First-principles data

Fe7Al2 (space group P-3m1), P = 3 GPa
functional: PBEsol
calculated band gap: 0.00 eV

C10H6Tl2F4N4 (space group C2/m)
functional: rVV10
calculated band gap: 1.31 eV

Ca3OsN3 (space group Cmcm)
functional: HSE06
calculated band gap: 0.30 eV

Ca4Zr4O11 (space group Amm2)
functional: HSE06
calculated band gap: 1.06 eV

KNaGeO3 (space group Pna2_1)
functional: r2SCAN
calculated band gap: 3.93 eV

WAs (space group Cmcm), under biaxial strain of -1.5% in the (001) plane
functional: HSE06
calculated band gap: 0.00 eV

Nb2Au4Cd3 (space group P-3m1)
functional: HSE06
calculated band gap: 0.00 eV

TiIrRhPt (space group Pmmm)
functional: r2SCAN+SOC
calculated band gap: 0.00 eV

La5CoGa2 (space group Pbam)
functional: r2SCAN
calculated band gap: 0.00 eV

LaCuTe2 (space group P2/m)
functional: HSE06
calculated band gap: 0.96 eV

Na3Sc3HfO8 (space group R-3m)
functional: HSE06
calculated band gap: 5.77 eV

La2Ir3PtSi4 (space group P-4m2)
functional: r2SCAN
calculated band gap: 0.00 eV

Ag2MnAuBr6 (space group R3)
functional: HSE06
calculated band gap: 0.00 eV

V2MnCoIr2Ga2 (space group P-4m2)
functional: r2SCAN
calculated band gap: 0.00 eV

Ti4PdBi (space group C2/m)
functional: r2SCAN
calculated band gap: 0.00 eV

Cu6GaSb (space group Pmm2)
functional: r2SCAN+D3(BJ)
calculated band gap: 0.00 eV

La5Si3N9 (space group Cmce)
functional: HSE06
calculated band gap: 2.92 eV

Rb2CuHCl6 (space group I4/mmm)
functional: HSE06
calculated band gap: 1.81 eV

AgAu4SbSn2 (space group Pmm2)
functional: PBEsol
calculated band gap: 0.00 eV

K2MgFeCl6 (space group C2/m)
functional: HSE06
calculated band gap: 3.94 eV

La4PtBr5 (space group P-1)
functional: HSE06
calculated band gap: 0.40 eV

eta-UO3
functional: r2SCAN
calculated band gap: 2.29 eV
experiment: UO3 (phase not stated): band gap = 2.3 eV

Rb2SCl4IBr (space group I4mm)
functional: LDA
remark: doubtful: it relaxed to a cell whose proportions differ from the given one's by over 8%
calculated band gap: 0.73 eV

Sc3Mg2In (space group P4/mmm)
functional: r2SCAN
calculated band gap: 0.00 eV

ordered In0.5Ga0.5S (space group Pmn2_1)
functional: HSE12s
calculated band gap: 2.16 eV

WMo2O8 (space group P-3m1), under biaxial strain of +1.5% in the (0001) plane
functional: HSE06
calculated band gap: 0.00 eV

BaSi2-type SrGe2
functional: HSE06
calculated band gap: 0.73 eV

Ni2AsSe3 (space group P-3m1)
functional: HSE06
calculated band gap: 0.00 eV

Ag3VO4 (space group C2/c)
functional: r2SCAN
calculated band gap: 1.16 eV

Cd5HgS4Se2 (space group P-3m1)
functional: PBEsol
calculated band gap: 0.00 eV

Y4CNS2 (space group P2/m), under biaxial strain of +1.6% in the (001) plane
functional: HSE06
calculated band gap: 0.00 eV

MgCu2In2S5 (space group Cm), +4.5% biaxial strain in the (010) plane
functional: HSE03
calculated band gap: 0.78 eV